{"formula": "trigonal BaSi2", "sg": "P-3m1", "xc": "PET-OMAD-S (machine-learned potential)", "volume of the unit cell (3 atoms) [Å³]": 73.73}
{"formula": "FeNi", "sg": "C2/m", "xc": "r2SCAN", "conventional cell volume (Z = 4) [Å³]": 89.92}
{"formula": "ScAgHfSe4", "sg": "Imma, orthorhombic", "xc": "HSE06", "unit-cell volume [Å³]": 703.8, "number of atoms in the cell": 28, "volume per atom [Å³]": 25.14}
{"formula": "FeNbO4", "sg": "I-4m2, tetragonal", "xc": "r²SCAN+U", "unit cell volume [Å³]": 148.3, "number of atoms in the cell": 12}
{"formula": "TbNi2CuSi6", "sg": "P4/nmm, tetragonal", "xc": "r2SCAN", "unit cell volume [Å³]": 295.4, "number of formula units Z": 2}
{"formula": "CuGa2AsSeS", "sg": "C2221, orthorhombic", "xc": "HISS", "volume of the conventional unit cell [Å³]": 502.8, "number of formula units Z": 4}
{"formula": "Rh2In2Sn", "sg": "P-3m1, trigonal", "xc": "optB86b-vdW", "unit cell volume (5 atoms) [Å³]": 96.24}
{"formula": "InSn5Sb6", "sg": "P3m1", "xc": "r²SCAN+rVV10", "cell volume V [Å³]": 349.7, "number of atoms in the cell": 12}
{"formula": "YPt2Si2", "sg": "I4/mmm, tetragonal", "xc": "PBE", "unit cell volume [Å³]": 173.5, "number of formula units Z": 2, "volume per atom [Å³]": 17.35}
{"formula": "ThTi6N2", "sg": "P-421m", "xc": "r2SCAN", "unit-cell volume [Å³]": 568.8, "number of formula units Z": 4}
{"formula": "V2O5", "sg": "R-3m", "xc": "PET-OMat-S (machine-learned potential)", "cell volume V (hexagonal axes, Z = 3) [Å³]": 379.2, "volume per atom [Å³]": 18.06}
{"formula": "Zr3Sn", "sg": "Pmmn", "xc": "PET-MAD-S 1.6 (machine-learned potential)", "cell volume V [Å³]": 178.9, "number of formula units Z": 2}